Calculated properties

Pb2BiTaO6 [Pmm2] / rev-vdW-DF2 / unit cell volume: 169.6 Å³ / number of formula units Z: 1
Ti2MoZn [Fm-3m] / r2SCAN / unit-cell volume: 247.6 Å³ / number of atoms in the cell: 16
YZrPt6 [P4/mmm] / r2SCAN / cell volume (8 atoms): 133.7 Å³ / volume per atom: 16.71 Å³
NiCuAg3 [Cm] / EAM (force field) / unit cell volume: 152.5 Å³ / number of formula units Z: 2
body-centered cubic Al / MACE-MPA-0 (machine-learned potential) / unit cell volume (2 atoms): 33.58 Å³ / volume per atom: 16.79 Å³
CaRh6As4 [P-6m2] / PBE / volume of the conventional unit cell (11 atoms): 174.3 Å³
Ta [Im-3m] / rSCAN / cell volume (2 atoms): 36.15 Å³
BaK3 [Fm-3m] / r2SCAN / volume of the unit cell (16 atoms): 1189 Å³